Calculated properties

crystal  space group  functional  result
pyroxene-type BiGaO3  -  hybrid DFT (HSE06)  unit cell volume (Z = 4) 280.4 Å³
Ni2V4O9  Cc  hybrid DFT (HSE06)  unit cell volume 591.0 Å³; number of formula units Z 4; volume per atom 9.850 Å³
Pt2Au  Fd-3m  AM05  unit cell volume (24 atoms) 397.3 Å³
orthorhombic PtSi  Pnma  PET-OMat-S (machine-learned potential)  unit cell volume 122.5 Å³; number of atoms in the cell 8
wurtzite GaSb  -  DFT-PBEsol  unit cell volume (Z = 2) 114.0 Å³
YHfO2N  P1, No. 1  DFT (r2SCAN)  unit cell volume (Z = 4) 257.4 Å³
Pb2SnSSe2  Imm2, No. 44  PET-MAD-S 1.6 (machine-learned potential)  unit cell volume 335.3 Å³; number of atoms in the cell 12
Ca3BN2I3  R32, No. 155  r2SCAN+rVV10  unit cell volume (hexagonal axes, Z = 12) 2948 Å³; volume per atom 27.30 Å³
zircon-type LuPO4  -  DFT-PBE  unit cell volume (24 atoms) 284.2 Å³
AgCu2In  F-43m, No. 216  DFT-PBEsol  unit cell volume (16 atoms) 241.0 Å³
Hf2Ga  I4/mcm, No. 140  DFT (r2SCAN)  unit cell volume (Z = 4) 233.8 Å³; volume per atom 19.49 Å³
Na3NiMn3S8  R-3m, No. 166  DFT (r2SCAN)  unit cell volume (hexagonal axes, Z = 3) 842.4 Å³